1. LaNiIrSnP (P4/nmm): r2SCAN meta-GGA energy of formation -0.88 eV/atom
2. O4Pd2Rh (#12): r2SCAN meta-GGA energy of formation -0.64 eV/atom
3. TlCa23Zr3TaO32 (Fmm2): r²SCAN0 energy of formation -3.24 eV/atom
4. C3Nb2Si3W4 (#156): DFT (PBEsol) energy of formation -0.19 eV/atom
5. Ag3F8Ru (#21): r2SCAN meta-GGA energy of formation -1.54 eV/atom
6. GeIrSc (#62): r2SCAN meta-GGA energy of formation -1.03 eV/atom
7. I6K2Ru (#225): DFT (PBEsol) energy of formation -0.84 eV/atom
8. MgScCu3Ag (R3m): optB86b-vdW (remark: doubtful: it includes the strain energy of another functional's geometry) energy of formation -0.18 eV/atom